DFT results

[r2SCAN+U] Tl4MoF7 (space group C2/m): n(F 2p) per atom summed over filled states = 5.6, VBM-referenced center of mass of the occupied F 2p partial DOS = -4.06 eV
[r2SCAN] tetragonal La2Cu4AgGa3 (space group P-4m2): n(La 5d) per atom summed over filled states = 2.2, band center ε_5d − E_F of occupied La states = -2.32 eV, n(La 4f) per atom summed over filled states = 0.2, band center ε_4f − E_F of occupied La states = -1.69 eV, n(Cu 3d) per atom summed over filled states = 9.7, band center ε_3d − E_F of occupied Cu states = -3.10 eV
[r2SCAN] triclinic Ag2ZrSe3 (space group P1): n(Ag 4d) per atom summed over filled states = 9.8, VBM-referenced center of mass of the occupied Ag 4d partial DOS = -3.66 eV, n(Zr 4d) per atom summed over filled states = 2.6, n(Se 4p) per atom summed over filled states = 4.7, VBM-referenced center of mass of the occupied Se 4p partial DOS = -2.71 eV
[r2SCAN] Sr5Sn3F (space group I4/mcm): n(Sn 5s) per atom summed over filled states = 1.7, band center ε_5s − E_F of occupied Sn states = -6.52 eV, n(Sn 5p) per atom summed over filled states = 4.0, band center ε_5p − E_F of occupied Sn states = -1.09 eV, n(F 2p) per atom summed over filled states = 5.8, band center ε_2p − E_F of occupied F states = -6.96 eV
[r2SCAN] cubic CrCu4Sn (space group F-43m): n(Cr 3d) per atom summed over filled states = 5.0, band center ε_3d − E_F of occupied Cr states = -1.81 eV, n(Cu 3d) per atom summed over filled states = 9.8, band center ε_3d − E_F of occupied Cu states = -3.17 eV, n(Sn 5s) per atom summed over filled states = 1.5, band center ε_5s − E_F of occupied Sn states = -8.08 eV
[r2SCAN] hexagonal Y8NiAl3 (space group P6_3mc): n(Y 4d) per atom summed over filled states = 2.1, band center ε_4d − E_F of occupied Y states = -1.62 eV, n(Ni 3d) per atom summed over filled states = 8.8, band center ε_3d − E_F of occupied Ni states = -2.20 eV, n(Al 3p) per atom summed over filled states = 2.5, band center ε_3p − E_F of occupied Al states = -1.78 eV
[r2SCAN+U] Cs2Ni3VF12 (space group R-3m): n(F 2p) per atom summed over filled states = 5.7, VBM-referenced center of mass of the occupied F 2p partial DOS = -3.84 eV
[r2SCAN+rVV10] orthorhombic Cs2LiSrCl5 (space group Cmc2_1): n(Cs 5p) per atom summed over filled states = 6.0, VBM-referenced center of mass of the occupied Cs 5p partial DOS = -5.76 eV, n(Cl 3p) per atom summed over filled states = 5.8, VBM-referenced center of mass of the occupied Cl 3p partial DOS = -0.96 eV